First-principles data

Within DFT-r2SCAN, NaLiMg₂Sb₂O₈ (space group I4̄, tetragonal) is found to have a calculated density of 4.50 g/cm^3 and a cohesive energy of 4.52 eV per atom.
TaCoCuAl (space group F-43m) was studied in DFT-r2SCAN, where its plasma frequency ωp equals 0.35 eV, its Fermi-surface rms average of vF equals 1.50 ×10⁵ m/s and its interconnect figure of merit ρλ equals 676 ×10⁻¹⁶ Ω m².
CaLaGa₂ (space group P4/mmm, tetragonal) was studied in DFT-r2SCAN, where its plasma frequency ωp equals 4.44 eV, its Fermi-surface rms average of vF equals 5.78 ×10⁵ m/s, its interconnect figure of merit ρλ equals 15.4 ×10⁻¹⁶ Ω m², its ωp,min equals 4.36 eV, its Drude plasma energy (maximum over directions) equals 4.61 eV and its figure of merit ρλ along the optimal transport axis equals 13.7 ×10⁻¹⁶ Ω m².
YSc₂Se₃ (space group Immm, orthorhombic) was studied in DFT-r2SCAN (remark: metallic, and in good metals electrons carry most of the heat), where its Pugh's ratio B/G equals 2.08, its longitudinal speed of sound equals 5.14 km s⁻¹, its S-wave velocity VS equals 2.78 km s⁻¹, its average sound velocity equals 3.10 km s⁻¹, its Debye temperature equals 332 K and its minimum phonon thermal conductivity equals 0.77 W m-1 K-1.
Within DFT-r2SCAN, FeAl₂ (space group Fddd, orthorhombic) is found to have a square root of the per-axis mean-square displacement (MSD) of Fe at 298 K of 0.064 Å and a square root of the per-axis mean-square displacement (MSD) of Al at 298 K of 0.075 Å.
As₂Te₃O₁₁ (space group P1̄, triclinic) was studied in r2SCAN+rVV10 and r2SCAN, where its Fröhlich polaron constant α of conduction electrons equals 3.23, its electron-polaron binding energy Eb equals 196 meV, its polaronic electron mass equals 2.6 mₑ, its Fröhlich coupling constant α for holes equals 4.20, its hole polaron binding energy equals 258 meV and its effective mass of the hole polaron equals 6.3 mₑ.
Within r2SCAN+rVV10, C₁₀H₆N₄O₅Zn (space group P1̄, triclinic) is found to have a Pugh's ratio B/G of 2.18, a longitudinal speed of sound of 4.98 km s⁻¹, a S-wave velocity VS of 2.65 km s⁻¹, an average sound velocity of 2.97 km s⁻¹, a Debye temperature of 422 K and a minimum phonon thermal conductivity of 1.3 W m-1 K-1.
non-crystalline 82.1SnO₂–15.4HfO₂–2.6In₂O₃ (mol%) was studied in r2SCAN+rVV10 (remark: a learned potential made the glass), where its minimum thermal conductivity at 300 K (Cahill-Pohl model) equals 0.97 W m-1 K-1, its Cahill–Pohl κ_min(T → ∞) equals 1.1 W m-1 K-1, its longitudinal acoustic velocity equals 5.18 km s⁻¹ and its transverse speed of sound equals 2.72 km s⁻¹.
Within r2SCAN + SOC, Ti₄Co₂Pt₃ (space group P3̄m1, trigonal) is found to have an upper bound on (BH)_max of 21 kJ/m³ and a spin-only saturation magnetization μ₀M_s of 0.33 T.
Within DFT-r2SCAN, SrVHTeO₆ (space group P2₁/c, monoclinic) (at T = 300 K) is found to have a lattice thermal conductivity κL of an individual 100 nm crystallite along the a axis of 1.1 W m-1 K-1, a b-axis lattice thermal conductivity of a single 100 nm grain of 2.1 W m-1 K-1 and a phonon thermal conductivity in the c direction inside one 100 nm grain of 0.91 W m-1 K-1.
CsAcMnTe₃ (space group P2₁/m, monoclinic) was studied in DFT-HSE06, where its calculated band gap equals 2.46 eV.
GaTi₃N₂ (space group P6₃/mmc, hexagonal) (wavelength: 633, thickness: 10) was studied in DFT-r2SCAN, where its minimum ħω_p over polarizations equals 2.55 eV, its Ep,mid/Ep,max of the three principal plasma energies equals 1, its optical reflectance for 633 nm light equals 63 %, its plasmonic quality factor −ε1/ε2 at 633 nm equals 0.33, its perceptual lightness L* equals 81 and its colour coordinate a* equals 3.
LuTa2C3 (space group Immm) was studied in DFT-r2SCAN, where its shear modulus G equals 205 GPa and its Young's modulus equals 490 GPa.
Zr2Ta2C3 (space group C2/m) (+3% shear strain between [001] and [010]) was studied in DFT-r2SCAN, where its density of electronic states g(E) within roughly 0.2 eV on either side of the Fermi level equals 0.282 states/eV per atom, its strain energy per atom equals 6.377 meV/atom and its shear stress equals 4.963 GPa.
Within DFT-PBEsol, Ca₂V₂O₇ (space group P1̄, triclinic) is found to have a lowest zone-centre optic mode frequency (negative when imaginary) of 62.73 cm^-1, a ⟨ε∞⟩ of 4.077 and a long-wavelength index of refraction (isotropic average) of 2.019.
Ca4Se3S (space group P2/c) was studied in DFT-HSE06, where its calculated band gap equals 3.02 eV.
Within r2SCAN+U, Ba₂MnScO₆ (space group Fm3̄m, cubic) is found to have a free-carrier plasma energy without interband screening of 2.01 eV, a lowest plasmon energy of 1.05 eV, a spectral width of the transmission window above the plasmon of 1.80 eV, an αs (opaque sample) of 80 %, a visible light transmittance of a 10 nm film of 91 % and a mean imaginary part of the interband dielectric function from 800 to 2500 nm of 0.80.
C₁₄H₁₆N₂S₄ (space group C2/c, monoclinic) was studied in r2SCAN+rVV10 shifted to the HSE06 gap, where its RI at 589 nm (10° from the c axis) equals 1.80, its nb(589 nm) equals 1.92 and its index of refraction at 14° to the a-axis for a wavelength of 589 nm equals 1.97.
Sr₂Mg₆Ge₃ (space group P6̄2m, hexagonal) was studied in DFT-r2SCAN, where its density of states at the Fermi level equals 0.29 per eV per atom.
Sc4RuZnGa2 (space group R-3m) was studied in DFT-r2SCAN, where its wavelength of the dip in reflectivity equals 450 nm and its reflectance at the local minimum of the reflection spectrum equals 46 %.
Within HSE06 + SOC, Ba2LaZn2TaO8 (space group P4/mmm) is found to have an electrical conductivity per relaxation time σ/τ of the undoped material at 600 K of 3.7e-05 ×10¹⁸ per Ω m s and an electrical conductivity per relaxation time σ/τ of the undoped material at 900 K of 0.0035 ×10¹⁸ per Ω m s.
monolayer ZrSe₃ stacked on monolayer GaS was studied in r2SCAN+rVV10 with HSE06 band edges (remark: this method failed a lab check: barrier for holes), where its VBM of GaS relative to ZrSe₃ equals -1.04 eV.
NiAs-type BaO was studied in DFT-r2SCAN, where its formation energy per atom equals -2.74 eV per atom. In the lab, BaO (Fm-3m) shows a formation enthalpy of -554 kJ/mol (298 K).
Sr₄ZrTi₃O₁₂ (space group Pmmm, orthorhombic) was studied in DFT-HSE06, where its calculated band gap equals 3.55 eV.